First-principles data

| crystal | space group | functional | remark | result |
|---|---|---|---|---|
| Y6Rh5Cu | #65 | PBEsol+DMFT | - | coefficient of the T-linear term in the electronic heat capacity 17.45 mJ/(mol K²) |
| Cu3NiTe4 | P-43m | PBEsol+DMFT | - | coefficient of the T-linear term in the electronic heat capacity 12.608 mJ/(mol K²) |
| Na5Nd4Si4O16F | #82 | r2SCAN | - | lattice vibrational entropy at 50 K 48 J/(mol K); lattice vibrational entropy at 100 K 177 J/(mol K); lattice vibrational entropy at 200 K 435 J/(mol K); lattice vibrational entropy at 298 K 639 J/(mol K); lattice vibrational entropy at 600 K 1077 J/(mol K); lattice vibrational entropy at 1000 K 1437 J/(mol K) |
| Hf2ZrCo9 | #166 | r2SCAN | - | hull distance 43 meV/atom; cohesive energy of the solid 5.27 eV/atom; DOS at the Fermi level 1.01 per eV per atom; Sommerfeld constant without mass enhancement 28.7 mJ/(mol K²); crystal density 10.28 g/cm³; E_form (SOC) -0.194 eV/atom |
| Cr3Ir | #223 | r2SCAN | - | hull distance 89 meV/atom; cohesive energy of the solid 4.43 eV/atom; DOS at the Fermi level 0.94 per eV per atom; Sommerfeld constant without mass enhancement 8.88 mJ/(mol K²); crystal density 11.03 g/cm³; E_form (SOC) -0.044 eV/atom |
| BaLa2In2 | #127 | r2SCAN | - | hull distance 43 meV/atom; cohesive energy of the solid 3.45 eV/atom; DOS at the Fermi level 1.06 per eV per atom; Sommerfeld constant without mass enhancement 12.50 mJ/(mol K²); crystal density 6.26 g/cm³ |
| Na3Pu3SnS8 | #166 | r2SCAN | - | hull distance 21 meV/atom; cohesive energy of the solid 4.29 eV/atom; DOS at the Fermi level 0.28 per eV per atom; Sommerfeld constant without mass enhancement 10.1 mJ/(mol K²); crystal density 5.25 g/cm³; E_form (SOC) -1.623 eV/atom |
| PdPtCuIn | I-4m2 | r2SCAN | - | hull distance 0.0 meV/atom; cohesive energy of the solid 4.47 eV/atom; DOS at the Fermi level 0.23 per eV per atom; Sommerfeld constant without mass enhancement 2.16 mJ/(mol K²); crystal density 13 g/cm³; E_form (SOC) -0.433 eV/atom |
| Na8UO6 | #148 | r2SCAN+rVV10 | - | Cv (T = 50 K) 52 J/(mol K); Cv (T = 100 K) 160 J/(mol K); Cv (T = 200 K) 279 J/(mol K); Cv (T = 298 K) 324 J/(mol K); Cv (T = 600 K) 360 J/(mol K); Cv (T = 1000 K) 369 J/(mol K) |
| CoU2O6 | #150 | r2SCAN+U | - | lattice vibrational entropy at 50 K 14.4 J/(mol K); lattice vibrational entropy at 100 K 52.2 J/(mol K); lattice vibrational entropy at 200 K 135.9 J/(mol K); lattice vibrational entropy at 298 K 203.4 J/(mol K); lattice vibrational entropy at 600 K 344.7 J/(mol K); lattice vibrational entropy at 1000 K 455.4 J/(mol K) |
| Sc2Ti2O7 | #12 | r2SCAN, harmonic, at constant volume | - | isochoric heat capacity at 298 K from r2SCAN harmonic lattice dynamics 204 J/(mol K) |
| amorphous La45Al39Hf16 oxide | - | r2SCAN+rVV10 | a learned potential made the glass | S_vib at T = 300 K 2.49 k_B per atom; zero point energy E_ZP 68.1 meV/atom |
| La2CoNi3P4 | #115 | r2SCAN | - | hull distance 24 meV/atom; cohesive energy of the solid 5.05 eV/atom; DOS at the Fermi level 0.27 per eV per atom; Sommerfeld constant without mass enhancement 6.5 mJ/(mol K²); crystal density 6.85 g/cm³ |
| Rh5Cu | #123 | r2SCAN | - | hull distance 35 meV/atom; cohesive energy of the solid 5.15 eV/atom; DOS at the Fermi level 1.26 per eV per atom; Sommerfeld constant without mass enhancement 17.88 mJ/(mol K²); crystal density 11.93 g/cm³ |
| Mg5Rh2Au | #55 | r2SCAN | - | hull distance 62 meV/atom; cohesive energy of the solid 3.28 eV/atom; DOS at the Fermi level 0.46 per eV per atom; Sommerfeld constant without mass enhancement 8.80 mJ/(mol K²); crystal density 6.52 g/cm³; E_form (SOC) -0.429 eV/atom |
| AgGaSn | #129 | r2SCAN | - | hull distance 135 meV/atom; cohesive energy of the solid 2.86 eV/atom; DOS at the Fermi level 0.36 per eV per atom; Sommerfeld constant without mass enhancement 2.55 mJ/(mol K²); crystal density 7.89 g/cm³; E_form (SOC) 0.131 eV/atom |